Calculations on tetragonal Ir<sub>2</sub>O<sub>5</sub>Sr<sub>2</sub> (space group P4/mmm) with MACE-MPA-0 (machine-learned potential) yield a unit-cell volume of 125.0 Å³, a number of formula units Z of 1 and a volume per atom of 13.89 Å³.

With r2SCAN+rVV10, we obtain for β-AgO<sub>3</sub>V (space group Cm) a unit-cell volume of 488.8 Å³ and a number of atoms in the cell of 40.

Calculations on monoclinic AgAu<sub>2</sub>FrK<sub>2</sub>P<sub>2</sub> (space group C2/m) with PET-MAD-S 1.6+D3(BJ) (machine-learned potential) yield a unit-cell volume of 442.0 Å³ and a number of formula units Z of 2.

Calculations on orthorhombic BCCa<sub>2</sub>F<sub>3</sub> (space group Cmce) with r2SCAN+rVV10 yield a unit-cell volume of 684.3 Å³ and a number of atoms in the cell of 56.

With r2SCAN+SOC, we obtain for beta-BW a unit-cell volume of 82.68 Å³ and a number of formula units Z of 4.

With r2SCAN, we obtain for hexagonal IrLa (space group P6<sub>3</sub>/mmc) a unit-cell volume of 100.3 Å³ and a number of atoms in the cell of 4.

Calculations on monoclinic GeSi<sub>5</sub> (space group C2/m) with PBEsol yield a unit-cell volume (Z = 4) of 490.6 Å³ and a volume per atom of 20.44 Å³.

With r2SCAN, we obtain for tetragonal Ir<sub>3</sub>Si (space group I4/mcm) a unit-cell volume (16 atoms) of 219.4 Å³.